Simulation summary

C4H5BrClN3 (P-1), +4.5% biaxial strain in the (001) plane by HISS → theoretical smallest direct gap 4.175 eV, hole mass (harmonic mean over directions) 2.897 m_e
Ni$_{7}$Pt$_{4}$Ge (Cm) by r2SCAN → volume 12.6 Å³ per atom
Mg$_{2}$Pd$_{6}$Pt (P4$_{2}$/mnm) by r2SCAN (remark: metallic, and in good metals electrons carry most of the heat) → bulk over shear modulus 2.87, longitudinal sound speed 4.62 km/s, transverse sound speed 2.25 km/s, mean sound speed 2.53 km/s, Debye temperature 304 K, minimum lattice thermal conductivity 0.83 W/(m K)
YMg$_{2}$Rh$_{4}$Sn (R$\bar{3}$m) by r2SCAN → electrons per atom (filled shells, Y 4d) 2.2, band centre from the Fermi level (filled shells, Y 4d) -2.67 eV, electrons per atom (filled shells, Rh 4d) 8.6, band centre from the Fermi level (filled shells, Rh 4d) -2.25 eV, electrons per atom (filled shells, Sn 5s) 1.3, band centre from the Fermi level (filled shells, Sn 5s) -8.42 eV
Ba$_{2}$CdS$_{3}$ (Immm) by r2SCAN → theoretical smallest direct gap 2.442 eV
amorphous In77Hf23 oxide by r²SCAN with HSE06's shift (remark: a learned potential made the glass) → refractive index at 633 nm 2.101
Ba$_{2}$LaTeO$_{6}$ (C2/m) by r2SCAN → log moment slope with log volume 9.84, hydrostatic bulk modulus 115 GPa
Fm-3m Ir(111) on Fm-3m K2Pt(111) by r²SCAN+rVV10 with HSE06 band edges (remark: this method failed a lab check: a barrier's change between two metals on one substrate) → electron barrier 0.247 eV, hole barrier 1.58 eV
ScSe$_{3}$ (P2$_{1}$/m), (101)-oriented surface by r²SCAN+rVV10 → work function 5.60 eV
ordered Hf$_{0.5}$Zr$_{0.5}$Mn$_{2}$ (R3m) by r2SCAN → nearest neighbours (Mn–Mn) 2.53 Å, nearest neighbours (Hf–Mn) 2.94 Å, nearest neighbours (Zr–Mn) 2.95 Å
Mg$_{6}$Pd$_{5}$As (Immm) by r2SCAN → mean Bader charge (Mg) 1.59 e, mean Bader charge (Pd) -1.59 e, mean Bader charge (As) -1.61 e
Tl$_{3}$TaSe$_{3}$S (R3m) by r²SCAN+rVV10 shifted to the HSE06 gap → refractive index at long wavelengths 2.73, electronic permittivity 7.47, refractive index at 589 nm 3.03, birefringence at long wavelengths 0.014, birefringence at 589 nm 0.015, onset of direct absorption at 1 per μm 2.84 eV
CsOsIrP$_{2}$ (I$\bar{4}$m2) by r2SCAN → interband ε2 (3 eV) 11, interband ε2 (5 eV) 4.8
YCoRh$_{2}$B (P4/mmm) by r2SCAN → electrons per atom (filled shells, Y 4d) 2.0, band centre from the Fermi level (filled shells, Y 4d) -2.90 eV, electrons per atom (filled shells, Co 3d) 7.8, band centre from the Fermi level (filled shells, Co 3d) -2.06 eV, electrons per atom (filled shells, Rh 4d) 8.3, band centre from the Fermi level (filled shells, Rh 4d) -2.97 eV
NiAs-type PtSn, biaxially strained by +0.75% in the (11$\bar{2}$0) plane by BLYP → density of states within about 0.2 eV of the Fermi level 0.393 states/eV per atom, mean Fermi velocity 9.129 10⁵ m/s
CeMn₄Al₈ (#139) by r2SCAN → nearest neighbours (Mn–Mn) 2.55 Å, nearest neighbours (Mn–Al) 2.59 Å, nearest neighbours (Ce–Al) 3.09 Å